{"compound": "amorphous (In₂O₃)₀.₉₀₅(SiO₂)₀.₀₉₅", "method": "r2SCAN+rVV10", "remark": "a learned potential made the glass", "mean Z*_In [e]": 3.24, "mean Z*_O [e]": -2.13, "mean Z*_Si [e]": 3.24}
{"compound": "Ta3W2Pd", "space_group": "P4/mmm", "method": "r2SCAN", "calculated band gap [eV]": 0.00}
{"compound": "Ti2Si5C7", "space_group": "R3m", "method": "r2SCAN+SOC", "remark": "doubtful: it includes the strain energy of another functional's geometry", "formation enthalpy [eV atom⁻¹]": -0.27}
{"compound": "ordered AgTe₀.₅Se₀.₅", "space_group": "#8", "method": "HSE06", "calculated band gap [eV]": 0.00}
{"compound": "Ca3Ga2Ge4O14", "space_group": "C2", "method": "DD-r2SCANH with spin-orbit coupling", "calculated band gap [eV]": 6.67}
{"compound": "C₁₉H₂₀INO₃", "space_group": "#1", "method": "r2SCAN+rVV10", "shortest H–O bond length [angstrom]": 0.98, "shortest C–H bond length [angstrom]": 1.08, "shortest C–O bond length [angstrom]": 1.35, "nearest-neighbour spacing d(C–C) [angstrom]": 1.36, "shortest C–N bond length [angstrom]": 1.36, "shortest H–I bond length [angstrom]": 2.62}
{"compound": "B4 Ir4 La1", "space_group": "#86", "method": "r2SCAN", "spectral reflectance R(λ) at 450 nm [%]": 44, "spectral reflectance R(λ) at 550 nm [%]": 47, "spectral reflectance R(λ) at 633 nm [%]": 47, "spectral reflectance R(λ) at 650 nm [%]": 47}
{"compound": "Ga1 Nb1 Ni2", "space_group": "#194", "method": "r2SCAN", "shortest Ni–Ga bond length [angstrom]": 2.41, "shortest Ni–Nb bond length [angstrom]": 2.59}
{"compound": "L12 Fe₃Ga", "space_group": "#221", "method": "r2SCAN", "calculated band gap [eV]": 0.00}
{"compound": "ordered Sr₀.₅Ca₀.₅P", "space_group": "#189", "method": "r2SCAN", "magnetic moment [Bohr magnetons per atom]": 0.00}
{"compound": "KY3ThCoNi2C9", "space_group": "Pmn21", "system": "partner: Mg(0001)", "method": "r2SCAN+rVV10", "r2SCAN+rVV10 work of adhesion W_ad with Mg(0001) [J/m^2]": 0.40, "wetting ratio W_ad/2γ with Mg(0001) (r²SCAN+rVV10)": 0.28, "Mg(0001) interface energy σ_int from r2SCAN+rVV10 [J/m^2]": 0.65}
{"compound": "Cs1 K1 O2 Tl2", "space_group": "#8", "method": "PBEsol", "frequency of the lowest Γ-point optical mode (negative values denote imaginary frequencies) [cm^-1]": 46.51, "mean clamped-ion dielectric constant": 5.139, "mean long-wavelength refractive index": 2.267}
{"compound": "F1 Pt1 Te2", "space_group": "#12", "system": "temp. 300 K", "method": "r2SCAN+rVV10", "median mean free path of heat carriers [nm]": 26, "median velocity of the phonons responsible for heat conduction [km/s]": 2.0, "median lifetime of heat-carrying phonons [ps]": 12}
{"compound": "SrAg4Al9", "space_group": "I4/mcm", "method": "r2SCAN", "optical dielectric constant (real part, 633 nm)": -15, "imaginary dielectric function ε_2(633 nm)": 25}
{"compound": "α-ZrSb₂", "method": "r2SCAN", "single-crystal elastic constant C44 [GPa]": 58.8, "single-crystal elastic constant C55 [GPa]": 63.3, "single-crystal elastic constant C66 [GPa]": 52.3}
{"compound": "TaN(112̄0) [P6̄2m] on top of TaC(100)", "method": "r2SCAN+rVV10", "smallest cross-interface atomic separation [angstrom]": 2.18}
{"compound": "B6 Bi1 Fe1 O18 Sr6", "space_group": "#148", "system": "temp. 300 K", "method": "r2SCAN+U", "κ_ph [W m-1 K-1]": 1.4, "isotope-pure lattice thermal conductivity (LTC) [W m-1 K-1]": 1.4, "κ_L at 100 nm grain size [W m-1 K-1]": 1.2, "thermal diffusivity of the lattice [mm²/s]": 0.61, "volumetric heat capacity at constant volume [MJ/(m³ K)]": 2.28, "mode-heat-capacity-weighted average anharmonic linewidth as a percentage of frequency": 4.0}
{"compound": "Rb2TeO3", "space_group": "P-3", "method": "HSE06", "calculated band gap [eV]": 4.78}
{"compound": "Cl2 Nb1 Se2", "space_group": "#2", "system": "conduction electrons", "method": "r2SCAN + SOC", "remark": "The undoped crystal's own electrons and holes change the coefficient by 10 μV/K or more up to 10¹⁸ per cm³ at 900 K, and the second set's often at heavier doping and lower temperature too. Those values hang on the gap, and on giving electrons and holes the same relaxation time. r2SCAN usually makes a gap too narrow. HSE06 gives these bands a gap of 1.87 eV", "largest ratio of power factor to scattering time at 300 K [×10¹⁰ W/(m K² s)]": 17, "largest ratio of power factor to scattering time at 600 K [×10¹⁰ W/(m K² s)]": 27, "largest ratio of power factor to scattering time at 900 K [×10¹⁰ W/(m K² s)]": 28}
{"compound": "Ca1 Cd1 Se2", "space_group": "#31", "method": "ensemble Monte Carlo (on r2SCAN's valleys corrected by HSE06)", "average electron velocity over the first 50 nm at 100 kV/cm [10⁷ cm/s]": 1.79, "electron drift velocity under an applied field of 100 kV/cm [10⁷ cm/s]": 1.23}
{"compound": "Br4 Ca1 Li1 Na1", "space_group": "#74", "method": "r2SCAN+rVV10", "VB1–VB2 splitting [eV]": 0.00}
{"compound": "CsBaNpO4", "space_group": "I4mm", "method": "r2SCAN+U", "occupation n_5f per Np atom": 3.7, "occupied Np 5f band centre relative to the VBM [eV]": -1.96, "occupation n_2p per O atom": 4.8, "occupied O 2p band centre relative to the VBM [eV]": -3.21}
{"compound": "Cl3 I1 Pd1 Tl2", "space_group": "#38", "method": "r2SCAN+rVV10", "occupation n_6s per Tl atom": 2.0, "occupied Tl 6s band centre relative to the VBM [eV]": -3.78, "occupation n_6p per Tl atom": 0.8, "occupation n_4d per Pd atom": 8.9, "occupied Pd 4d band centre relative to the VBM [eV]": -2.10, "occupation n_5p per I atom": 5.1}
{"compound": "TiAu2Zn6", "space_group": "C2/m", "method": "r2SCAN", "spectral reflectance R(λ) at 450 nm [%]": 60, "spectral reflectance R(λ) at 550 nm [%]": 64, "spectral reflectance R(λ) at 633 nm [%]": 60, "spectral reflectance R(λ) at 650 nm [%]": 60}